| formula | symmetry | theory | remark | result |
|---|---|---|---|---|
| NiAs-type CoS | P6<sub>3</sub>/mmc | PBEsol | - | volume of the unit cell (Z = 2) 47.55 Å³ |
| Ba3CaHf2O8 | P-3m1 | PBEsol | - | cell volume 247.8 Å³; number of formula units Z 1 |
| WB | P2<sub>1</sub>/m | HSE06 | - | unit cell volume (Z = 2) 41.08 Å³ |
| ScInPbI<sub>6</sub> | P312 | LDA | - | volume of the unit cell (Z = 1) 353.1 Å³; volume per atom 39.23 Å³ |
| rock salt PbSe | Fm-3m | PBEsol | - | cell volume 227.1 Å³; number of formula units Z 4 |
| SrNb2O6 | P-31m | r²SCAN | - | unit cell volume (9 atoms) 129.6 Å³ |
| VO | P4/nmm | r²SCAN | - | volume of the unit cell (4 atoms) 35.13 Å³ |
| L10 PtFe | P4/mmm | GAM | not the ground state | unit cell volume (Z = 1) 28.75 Å³ |
| Be<sub>2</sub>As<sub>2</sub>O<sub>7</sub> | Imm2 | r²SCAN+rVV10 | - | unit cell volume (Z = 2) 244.2 Å³ |
| La<sub>2</sub>Os<sub>2</sub>O<sub>11</sub> | I4/mmm | r²SCAN | - | volume of the unit cell (Z = 2) 475.2 Å³ |
| La<sub>2</sub>RuLi<sub>3</sub> | R-3m | PBEsol | - | unit-cell volume (hexagonal axes) 366.6 Å³; number of formula units Z 3 |
| Ti<sub>2</sub>Mo<sub>4</sub>Sn<sub>3</sub>C<sub>3</sub> | C2/c | r²SCAN | - | unit-cell volume 708.5 Å³; number of formula units Z 4 |